Simulation summary

Calculations on monoclinic SrSO4 (P21/c, #14) with r²SCAN yield a S–O nearest-neighbor distance of 1.47 angstrom and a Sr–O nearest-neighbor distance of 2.56 angstrom. With r2SCAN+rVV10, we obtain for C10H6O2N2F6 (P-1) a H–N nearest-neighbor distance of 1.02 angstrom, a C–H nearest-neighbor distance of 1.08 angstrom, a C–O nearest-neighbor distance of 1.22 angstrom, a C–F nearest-neighbor distance of 1.34 angstrom and a C–C nearest-neighbor distance of 1.38 angstrom. With r²SCAN, we obtain for the (0001) surface plane of rhombohedral CoSc3O6 (R-3, #148) (non-spin-polarized) a specific surface energy of 1.63 J/m^2. With r²SCAN, we obtain for rhombohedral CdGePAs (R3m, #160) an average DOS within approximately ±0.2 eV of the Fermi level of 0.152 states/eV per atom and a mean Fermi velocity ⟨vF⟩ of 3.557 10⁵ m/s. Calculations on orthorhombic Y2Al (Cmcm, #63) with r²SCAN yield a theoretical band gap of 0.00 eV. With r²SCAN, we obtain for monoclinic Ba2LaNbO6 (C2/m, #12) (remark: has imaginary modes) a most imaginary phonon frequency of -15 cm-1 and a frequency of the highest phonon mode of 765 cm-1. Calculations on cubic HfAuNi4 (F-43m, #216) with PET-OMat-S (machine-learned potential) yield an average volume per atom of 13.1 Å3/atom. Calculations on Chevrel-phase SnMo6S8 with r²SCAN yield a principal EFG component Vzz at the Sn site of -12.3 ×10²¹ V/m², a η of the EFG at Sn of 0.00, a principal EFG component Vzz at the Mo site of -2.61 ×10²¹ V/m², a η of the EFG at Mo of 0.98, a size of the Mo NMR quadrupolar coupling CQ of 1.39 MHz and a maximum molybdenum nuclear quadrupole resonance (NQR) frequency of 0.369 MHz. Calculations on BaCu4TiO(PO4)4 (P4212) (at 600 K) with r²SCAN yield a phononic part of the thermal conductivity for heat flow along the crystallographic a axis of 2.0 W/(m K), a κph ∥ b of 2.0 W/(m K) and a κ_lat (c axis) of 1.2 W/(m K). Calculations on CuHgI2 (P2/m) with r2SCAN+rVV10 yield a theoretical band gap of 0.87 eV. With evGW0@r2SCAN, we obtain for the Pd_Sn defect in rutile SnO2 (1/8 substitution) a theoretical maximum gap around the Fermi energy of 3.263 eV and a theoretical energy separation between the highest filled and lowest empty states of 3.263 eV. In experiments on SnO2 (P42/mnm), the band gap is 3.5 eV (n-type electrode). Calculations on orthorhombic ordered Mg1.5Zn0.5Au (Cmmm, #65) with r²SCAN yield a mass per unit volume of 8.45 g cm⁻³, an energy above the convex hull of competing phases of 28 meV/atom, a cohesive energy of the solid of 2.69 eV/atom and a N(EF) of 0.27 per eV per atom.